* Rb3SbS3 [P213, cubic]: r2SCAN+rVV10 Pugh's ductility index (B/G) 2.00, longitudinal wave velocity 2.91 km/s, S-wave velocity VS 1.59 km/s, mean sound velocity vm 1.78 km/s, Debye temperature 164 K, minimum lattice thermal conductivity 0.33 W/m·K
* LaMgAl4 [P6/mmm]: r2SCAN meta-GGA (remark: metallic, and in good metals electrons carry most of the heat) Pugh's ductility index (B/G) 1.67, longitudinal wave velocity 5.85 km/s, S-wave velocity VS 3.38 km/s, mean sound velocity vm 3.75 km/s, Debye temperature 403 K, minimum lattice thermal conductivity 0.91 W/m·K
* Cs2HgI4 [P21/m, monoclinic]: r2SCAN+rVV10 Pugh's ductility index (B/G) 2.70, longitudinal wave velocity 1.81 km/s, S-wave velocity VS 0.90 km/s, mean sound velocity vm 1.01 km/s, Debye temperature 83 K, minimum lattice thermal conductivity 0.15 W/m·K
* CoIr6Pt [C2/m, monoclinic]: r2SCAN meta-GGA (remark: metallic, and in good metals electrons carry most of the heat) Pugh's ductility index (B/G) 1.79, longitudinal wave velocity 5.30 km/s, S-wave velocity VS 3.00 km/s, mean sound velocity vm 3.33 km/s, Debye temperature 412 K, minimum lattice thermal conductivity 1.1 W/m·K
* LaCo2Si [Cmcm, orthorhombic]: r2SCAN meta-GGA (remark: metallic, and in good metals electrons carry most of the heat) Pugh's ductility index (B/G) 2.21, longitudinal wave velocity 4.91 km/s, S-wave velocity VS 2.61 km/s, mean sound velocity vm 2.91 km/s, Debye temperature 336 K, minimum lattice thermal conductivity 0.85 W/m·K
* C7H16NPSi [P21/m, monoclinic]: r2SCAN+rVV10 Pugh's ductility index (B/G) 1.62, longitudinal wave velocity 3.61 km/s, S-wave velocity VS 2.10 km/s, mean sound velocity vm 2.33 km/s, Debye temperature 324 K, minimum lattice thermal conductivity 0.95 W/m·K
* La2C2Se [C2/c, monoclinic]: r2SCAN meta-GGA (remark: metallic, and in good metals electrons carry most of the heat) Pugh's ductility index (B/G) 2.32, longitudinal wave velocity 4.49 km/s, S-wave velocity VS 2.35 km/s, mean sound velocity vm 2.63 km/s, Debye temperature 280 K, minimum lattice thermal conductivity 0.65 W/m·K
* Na2PdS2 [Cmc21]: r2SCAN meta-GGA Pugh's ductility index (B/G) 2.45, longitudinal wave velocity 4.31 km/s, S-wave velocity VS 2.22 km/s, mean sound velocity vm 2.48 km/s, Debye temperature 272 K, minimum lattice thermal conductivity 0.66 W/m·K
* La3CoSn [P-1, triclinic]: r2SCAN meta-GGA (remark: metallic, and in good metals electrons carry most of the heat) Pugh's ductility index (B/G) 2.41, longitudinal wave velocity 3.15 km/s, S-wave velocity VS 1.63 km/s, mean sound velocity vm 1.82 km/s, Debye temperature 177 K, minimum lattice thermal conductivity 0.38 W/m·K
* CoMnP4O12 [C2/c, monoclinic]: r2SCAN+U Pugh's ductility index (B/G) 1.88, longitudinal wave velocity 5.72 km/s, S-wave velocity VS 3.19 km/s, mean sound velocity vm 3.55 km/s, Debye temperature 459 K, minimum lattice thermal conductivity 1.3 W/m·K
* La2Ni3CuGe4 [P-4m2, tetragonal]: r2SCAN meta-GGA (remark: metallic, and in good metals electrons carry most of the heat) Pugh's ductility index (B/G) 2.00, longitudinal wave velocity 5.01 km/s, S-wave velocity VS 2.74 km/s, mean sound velocity vm 3.06 km/s, Debye temperature 352 K, minimum lattice thermal conductivity 0.87 W/m·K
* Mg5In [Amm2, orthorhombic]: r2SCAN meta-GGA (remark: metallic, and in good metals electrons carry most of the heat) Pugh's ductility index (B/G) 2.32, longitudinal wave velocity 4.79 km/s, S-wave velocity VS 2.51 km/s, mean sound velocity vm 2.80 km/s, Debye temperature 295 K, minimum lattice thermal conductivity 0.68 W/m·K
* SrAg2TiS4 [I222, orthorhombic]: r2SCAN meta-GGA Pugh's ductility index (B/G) 3.40, longitudinal wave velocity 3.85 km/s, S-wave velocity VS 1.77 km/s, mean sound velocity vm 1.99 km/s, Debye temperature 209 K, minimum lattice thermal conductivity 0.51 W/m·K
* MnRuRhGa [F-43m, cubic]: r2SCAN meta-GGA (remark: metallic, and in good metals electrons carry most of the heat) Pugh's ductility index (B/G) 1.87, longitudinal wave velocity 5.98 km/s, S-wave velocity VS 3.34 km/s, mean sound velocity vm 3.72 km/s, Debye temperature 465 K, minimum lattice thermal conductivity 1.2 W/m·K
* BaNi12B6 [R-3m, rhombohedral]: r2SCAN meta-GGA (remark: metallic, and in good metals electrons carry most of the heat) Pugh's ductility index (B/G) 1.76, longitudinal wave velocity 6.32 km/s, S-wave velocity VS 3.59 km/s, mean sound velocity vm 3.99 km/s, Debye temperature 544 K, minimum lattice thermal conductivity 1.6 W/m·K
* Co2Ni3Ir [Cmmm]: r2SCAN meta-GGA (remark: metallic, and in good metals electrons carry most of the heat) Pugh's ductility index (B/G) 2.46, longitudinal wave velocity 5.52 km/s, S-wave velocity VS 2.83 km/s, mean sound velocity vm 3.17 km/s, Debye temperature 419 K, minimum lattice thermal conductivity 1.2 W/m·K
* Sn3Se2S2 [C2/m, monoclinic]: r2SCAN+rVV10 Pugh's ductility index (B/G) 2.58, longitudinal wave velocity 2.66 km/s, S-wave velocity VS 1.34 km/s, mean sound velocity vm 1.50 km/s, Debye temperature 148 K, minimum lattice thermal conductivity 0.32 W/m·K
* Ti4Ru3Pt [Pmmm, orthorhombic]: r2SCAN meta-GGA (remark: metallic, and in good metals electrons carry most of the heat) Pugh's ductility index (B/G) 2.77, longitudinal wave velocity 5.81 km/s, S-wave velocity VS 2.87 km/s, mean sound velocity vm 3.22 km/s, Debye temperature 392 K, minimum lattice thermal conductivity 1.1 W/m·K
* Mo3NiPtN [P213, cubic]: r2SCAN meta-GGA (remark: metallic, and in good metals electrons carry most of the heat) Pugh's ductility index (B/G) 2.06, longitudinal wave velocity 6.44 km/s, S-wave velocity VS 3.50 km/s, mean sound velocity vm 3.90 km/s, Debye temperature 498 K, minimum lattice thermal conductivity 1.4 W/m·K
* ScC [Pnma]: r2SCAN meta-GGA (remark: metallic, and in good metals electrons carry most of the heat) Pugh's ductility index (B/G) 1.58, longitudinal wave velocity 8.85 km/s, S-wave velocity VS 5.19 km/s, mean sound velocity vm 5.75 km/s, Debye temperature 740 K, minimum lattice thermal conductivity 2.0 W/m·K
* Ca2InIrO6 [P21/c, monoclinic]: r2SCAN meta-GGA Pugh's ductility index (B/G) 2.41, longitudinal wave velocity 6.19 km/s, S-wave velocity VS 3.20 km/s, mean sound velocity vm 3.58 km/s, Debye temperature 463 K, minimum lattice thermal conductivity 1.3 W/m·K
* Ti6InSb [Amm2, orthorhombic]: r2SCAN meta-GGA (remark: metallic, and in good metals electrons carry most of the heat) Pugh's ductility index (B/G) 2.32, longitudinal wave velocity 5.44 km/s, S-wave velocity VS 2.85 km/s, mean sound velocity vm 3.18 km/s, Debye temperature 362 K, minimum lattice thermal conductivity 0.90 W/m·K
* chiolite-type Na5Cr3F14: r2SCAN+U Pugh's ductility index (B/G) 1.66, longitudinal wave velocity 5.09 km/s, S-wave velocity VS 2.94 km/s, mean sound velocity vm 3.27 km/s, Debye temperature 421 K, minimum lattice thermal conductivity 1.1 W/m·K
* CuCoPdO4 [Imma]: r2SCAN+U Pugh's ductility index (B/G) 2.80, longitudinal wave velocity 6.49 km/s, S-wave velocity VS 3.19 km/s, mean sound velocity vm 3.59 km/s, Debye temperature 492 K, minimum lattice thermal conductivity 1.5 W/m·K
* La6RhIr2Pd [R3, rhombohedral]: r2SCAN meta-GGA (remark: metallic, and in good metals electrons carry most of the heat) Pugh's ductility index (B/G) 2.65, longitudinal wave velocity 3.00 km/s, S-wave velocity VS 1.50 km/s, mean sound velocity vm 1.69 km/s, Debye temperature 161 K, minimum lattice thermal conductivity 0.34 W/m·K
* KCo2In9 [P6/mmm]: r2SCAN meta-GGA (remark: metallic, and in good metals electrons carry most of the heat) Pugh's ductility index (B/G) 1.51, longitudinal wave velocity 3.75 km/s, S-wave velocity VS 2.22 km/s, mean sound velocity vm 2.46 km/s, Debye temperature 256 K, minimum lattice thermal conductivity 0.56 W/m·K
* Y6CuSe3S2 [C2/m, monoclinic]: r2SCAN meta-GGA (remark: metallic, and in good metals electrons carry most of the heat) Pugh's ductility index (B/G) 1.62, longitudinal wave velocity 5.10 km/s, S-wave velocity VS 2.97 km/s, mean sound velocity vm 3.29 km/s, Debye temperature 344 K, minimum lattice thermal conductivity 0.76 W/m·K
* YSc3Au4 [R-3m, rhombohedral]: r2SCAN meta-GGA (remark: metallic, and in good metals electrons carry most of the heat) Pugh's ductility index (B/G) 2.87, longitudinal wave velocity 3.80 km/s, S-wave velocity VS 1.85 km/s, mean sound velocity vm 2.08 km/s, Debye temperature 227 K, minimum lattice thermal conductivity 0.56 W/m·K
* RbNi2F6 [Fd-3m]: r2SCAN+U (remark: metallic, and in good metals electrons carry most of the heat) Pugh's ductility index (B/G) 2.04, longitudinal wave velocity 5.08 km/s, S-wave velocity VS 2.77 km/s, mean sound velocity vm 3.09 km/s, Debye temperature 380 K, minimum lattice thermal conductivity 1.0 W/m·K
* BaPdPtZn [R3m, rhombohedral]: r2SCAN meta-GGA (remark: metallic, and in good metals electrons carry most of the heat) Pugh's ductility index (B/G) 2.28, longitudinal wave velocity 3.22 km/s, S-wave velocity VS 1.69 km/s, mean sound velocity vm 1.89 km/s, Debye temperature 197 K, minimum lattice thermal conductivity 0.45 W/m·K
* Sr4Cu2WMoO12 [P4/m]: r2SCAN meta-GGA Pugh's ductility index (B/G) 2.35, longitudinal wave velocity 5.89 km/s, S-wave velocity VS 3.07 km/s, mean sound velocity vm 3.43 km/s, Debye temperature 442 K, minimum lattice thermal conductivity 1.3 W/m·K
* FeCoGe4 [Cmmm, orthorhombic]: r2SCAN meta-GGA (remark: metallic, and in good metals electrons carry most of the heat) Pugh's ductility index (B/G) 1.92, longitudinal wave velocity 5.44 km/s, S-wave velocity VS 3.02 km/s, mean sound velocity vm 3.36 km/s, Debye temperature 392 K, minimum lattice thermal conductivity 0.98 W/m·K